Simulation summary

BaSrAuGe [R3m] by PET-MAD-S 1.6 (machine-learned potential) => K<sub>0</sub> 18 GPa
Nb<sub>3</sub>CuN [Cmcm] by r²SCAN => K<sub>0</sub> 222 GPa
ScZrTe [P4/nmm] by r²SCAN => K<sub>0</sub> 90 GPa
Ti<sub>3</sub>AsN [Cmcm] by r²SCAN => K<sub>0</sub> 185 GPa
Ru2AuGa3 [P4/mmm] by r²SCAN => K<sub>0</sub> 179 GPa
Ti<sub>6</sub>GaSb [Pm-3] by r²SCAN => K<sub>0</sub> 117 GPa
MnFeO<sub>3</sub> [Ibca] by r²SCAN+U => K<sub>0</sub> 185 GPa
Au3VSSe3 [R3m] by HSE12s => K<sub>0</sub> 33 GPa
Sc3Pt2Ga4 [C2/m] by r²SCAN => K<sub>0</sub> 122 GPa
Lu<sub>2</sub>HgS<sub>4</sub> [Fd-3m] by r²SCAN => K<sub>0</sub> 70 GPa
MnPd<sub>9</sub>Sb<sub>2</sub> [P4/mmm] by r²SCAN => K<sub>0</sub> 162 GPa
CaCoAuGe<sub>2</sub> [I-4m2] by PET-OMat-S (machine-learned potential) => K<sub>0</sub> 78 GPa
Ba2Si3O8 [P21] by r²SCAN => K<sub>0</sub> 63 GPa
Ca<sub>2</sub>SnGeSe<sub>4</sub> [P2/m] by r²SCAN+rVV10 => K<sub>0</sub> 56 GPa
V<sub>2</sub>CrMn [P4/mmm] by LDA => K<sub>0</sub> 273 GPa
kesterite Cu2ZnGeS4 [I-4] by r²SCAN => K<sub>0</sub> 83 GPa
Fe<sub>2</sub>CrCSn [P4/mmm] by PET-OMat-S (machine-learned potential) => K<sub>0</sub> 131 GPa
MnNi<sub>2</sub>Ir [I-4m2] by r²SCAN => K<sub>0</sub> 214 GPa
Ni9In7Ga2 [P6/mmm] by r²SCAN => K<sub>0</sub> 122 GPa
MgSnF<sub>4</sub> [C2/c] by r²SCAN => K<sub>0</sub> 73 GPa
MgHgBeS3 [Imm2] by PET-OMAD-S (machine-learned potential) => K<sub>0</sub> 68 GPa
MnScInS4 [Imma] by r²SCAN => K<sub>0</sub> 76 GPa
LaAuZn<sub>2</sub>In [I-4m2] by r²SCAN => K<sub>0</sub> 82 GPa
NiCo<sub>6</sub>Pt [P-6m2] by MACE-MPA-0 (machine-learned potential) => K<sub>0</sub> 221 GPa